PET-OMat-S (machine-learned potential) run on MgAgZn2Te4 (space group Ama2) finished: volume of the conventional unit cell (32 atoms) = 1004 Å³
r2SCAN run on NdMg₂Ni (space group Cmcm) finished: cell volume = 345.6 Å³, number of formula units Z = 4